r2SCAN+rVV10 predicts that Bi in Cmmm has a unscreened plasma energy of free electrons of 9.69 eV, a least unscreened plasma energy over polarisations of 6.08 eV, a lowest plasmon of 5.25 eV, a plasmonic quality −ε1/ε2 at 633 nm of 7.2, a sunlight absorbed by an opaque piece of 4 % and a daylight through a 10 nm film of 25 %.
r²SCAN gives hafnium digermanide in Cmcm, no. 63 a unscreened plasma energy of free electrons of 3.88 eV, a least unscreened plasma energy over polarisations of 2.45 eV, a lowest plasmon of 18.52 eV, a sunlight absorbed by an opaque piece of 42 %, a daylight through a 10 nm film of 18 % and a width of hyperbolic range of 0.00 eV.
r²SCAN predicts that PtGeBi in P213, no. 198 has a unscreened plasma energy of free electrons of 2.88 eV, a lowest plasmon of 15.32 eV, a plasmonic quality −ε1/ε2 at 633 nm of 0.10, a sunlight absorbed by an opaque piece of 34 %, a daylight through a 10 nm film of 16 % and a mean interband ε2 from 800 to 2500 nm of 61.
r²SCAN predicts that Sn6NiCa2 in Amm2, no. 38 has a unscreened plasma energy of free electrons of 4.59 eV, a least unscreened plasma energy over polarisations of 2.24 eV, a lowest plasmon of 13.40 eV, a plasmonic quality −ε1/ε2 at 633 nm of 0.11, a sunlight absorbed by an opaque piece of 38 % and a daylight through a 10 nm film of 24 %.
r²SCAN predicts that ScPd14Au in P4/mmm has a unscreened plasma energy of free electrons of 4.74 eV, a least unscreened plasma energy over polarisations of 4.23 eV, a lowest plasmon of 8.09 eV, a plasmonic quality −ε1/ε2 at 633 nm of 0.69, a sunlight absorbed by an opaque piece of 29 % and a daylight through a 10 nm film of 24 %.
r²SCAN gives Ta3Rh in P4/mmm a unscreened plasma energy of free electrons of 5.68 eV, a least unscreened plasma energy over polarisations of 4.84 eV, a lowest plasmon of 22.11 eV, a plasmonic quality −ε1/ε2 at 633 nm of 0.29, a sunlight absorbed by an opaque piece of 34 % and a daylight through a 10 nm film of 19 %.
r²SCAN predicts that RuSi in Immm has a unscreened plasma energy of free electrons of 4.19 eV, a least unscreened plasma energy over polarisations of 2.35 eV, a sunlight absorbed by an opaque piece of 52 % and a mean interband ε2 from 800 to 2500 nm of 13.
r²SCAN predicts that Zn12Cu5Ba2 in R-3m, no. 166 has a unscreened plasma energy of free electrons of 3.97 eV, a least unscreened plasma energy over polarisations of 3.53 eV, a lowest plasmon of 11.23 eV, a plasmonic quality −ε1/ε2 at 633 nm of 0.54, a sunlight absorbed by an opaque piece of 28 % and a daylight through a 10 nm film of 20 %.
r²SCAN predicts that AuIr2Hf in P4/mmm, no. 123 has a unscreened plasma energy of free electrons of 4.37 eV, a least unscreened plasma energy over polarisations of 3.96 eV, a lowest plasmon of 13.68 eV, a sunlight absorbed by an opaque piece of 45 %, a daylight through a 10 nm film of 18 % and a width of hyperbolic range of 0.00 eV.
r²SCAN predicts that CrW3V2 in Cmmm, no. 65 has a unscreened plasma energy of free electrons of 6.51 eV, a least unscreened plasma energy over polarisations of 6.26 eV, a lowest plasmon of 12.28 eV, a sunlight absorbed by an opaque piece of 36 %, a daylight through a 10 nm film of 16 % and a width of hyperbolic range of 0.00 eV.
r²SCAN predicts that V2Fe2Au in P4/mbm has a unscreened plasma energy of free electrons of 3.26 eV, a least unscreened plasma energy over polarisations of 2.63 eV, a lowest plasmon of 11.74 eV, a sunlight absorbed by an opaque piece of 39 %, a daylight through a 10 nm film of 17 % and a width of hyperbolic range of 0.00 eV.
r²SCAN gives LaAg6Al2 in P4/mmm a unscreened plasma energy of free electrons of 4.83 eV, a least unscreened plasma energy over polarisations of 4.72 eV, a lowest plasmon of 9.00 eV, a plasmonic quality −ε1/ε2 at 633 nm of 0.76, a sunlight absorbed by an opaque piece of 29 % and a daylight through a 10 nm film of 29 %.
r²SCAN gives ZnMoV2 in P4/mmm, no. 123 a unscreened plasma energy of free electrons of 2.91 eV, a least unscreened plasma energy over polarisations of 2.60 eV, a lowest plasmon of 14.13 eV, a sunlight absorbed by an opaque piece of 39 %, a daylight through a 10 nm film of 14 % and a width of hyperbolic range of 0.00 eV.
r²SCAN predicts that Pt2Sc2Ca in I4/mmm, no. 139 has a unscreened plasma energy of free electrons of 3.47 eV, a least unscreened plasma energy over polarisations of 3.19 eV, a lowest plasmon of 10.93 eV, a plasmonic quality −ε1/ε2 at 633 nm of 0.25, a sunlight absorbed by an opaque piece of 48 % and a daylight through a 10 nm film of 39 %.
r²SCAN predicts that Ga3Nb12Ge in Pmmm, no. 47 has a unscreened plasma energy of free electrons of 3.67 eV, a least unscreened plasma energy over polarisations of 3.60 eV, a lowest plasmon of 19.55 eV, a sunlight absorbed by an opaque piece of 37 %, a daylight through a 10 nm film of 18 % and a width of hyperbolic range of 0.00 eV.
r²SCAN predicts that Mg4Zn3In in P4/mmm has a unscreened plasma energy of free electrons of 8.82 eV, a lowest plasmon of 11.66 eV, a plasmonic quality −ε1/ε2 at 633 nm of 2.1, a sunlight absorbed by an opaque piece of 14 %, a daylight through a 10 nm film of 21 % and a width of hyperbolic range of 0.00 eV.
r²SCAN predicts that AuAgCu2Pd in C2/m, no. 12 has a unscreened plasma energy of free electrons of 6.79 eV, a least unscreened plasma energy over polarisations of 6.27 eV, a plasmonic quality −ε1/ε2 at 633 nm of 0.68, a sunlight absorbed by an opaque piece of 29 %, a daylight through a 10 nm film of 33 % and a width of hyperbolic range of 0.00 eV.
r²SCAN predicts that ZnLa2Ca in P4/mmm, no. 123 has a unscreened plasma energy of free electrons of 2.94 eV, a lowest plasmon of 10.68 eV, a plasmonic quality −ε1/ε2 at 633 nm of 0.61, a sunlight absorbed by an opaque piece of 36 %, a daylight through a 10 nm film of 32 % and a width of hyperbolic range of 0.00 eV.
r²SCAN predicts that TiHf4C5 in I4/m, no. 87 has a unscreened plasma energy of free electrons of 3.63 eV, a lowest plasmon of 16.31 eV, a sunlight absorbed by an opaque piece of 51 %, a daylight through a 10 nm film of 32 %, a width of hyperbolic range of 0.00 eV and a mean interband ε2 from 800 to 2500 nm of 25.
r²SCAN gives Zr6NS in R32 a unscreened plasma energy of free electrons of 1.63 eV, a least unscreened plasma energy over polarisations of 1.45 eV, a lowest plasmon of 17.62 eV, a sunlight absorbed by an opaque piece of 45 %, a daylight through a 10 nm film of 24 % and a width of hyperbolic range of 0.00 eV.
r²SCAN gives AuAg5Mg6 in Cmmm, no. 65 a unscreened plasma energy of free electrons of 7.94 eV, a least unscreened plasma energy over polarisations of 7.85 eV, a lowest plasmon of 8.00 eV, a plasmonic quality −ε1/ε2 at 633 nm of 0.82, a sunlight absorbed by an opaque piece of 17 % and a daylight through a 10 nm film of 21 %.
r²SCAN gives CuPd4Sc5 in P4/mmm, no. 123 a unscreened plasma energy of free electrons of 5.71 eV, a least unscreened plasma energy over polarisations of 4.64 eV, a lowest plasmon of 10.95 eV, a plasmonic quality −ε1/ε2 at 633 nm of 0.86, a sunlight absorbed by an opaque piece of 37 % and a daylight through a 10 nm film of 58 %.
r²SCAN predicts that WNb2Ta in P4/mmm, no. 123 has a unscreened plasma energy of free electrons of 8.35 eV, a least unscreened plasma energy over polarisations of 8.26 eV, a lowest plasmon of 14.17 eV, a plasmonic quality −ε1/ε2 at 633 nm of 0.02, a sunlight absorbed by an opaque piece of 33 % and a daylight through a 10 nm film of 21 %.
r²SCAN gives Ag2Eu3 in P4/mbm, no. 127 a unscreened plasma energy of free electrons of 2.55 eV, a least unscreened plasma energy over polarisations of 2.32 eV, a lowest plasmon of 8.85 eV, a plasmonic quality −ε1/ε2 at 633 nm of 0.55, a sunlight absorbed by an opaque piece of 39 % and a daylight through a 10 nm film of 40 %.